Computed values

* Ca2Au9Bi (space group R-3m): r²SCAN E$_{f}$ -0.38 eV/atom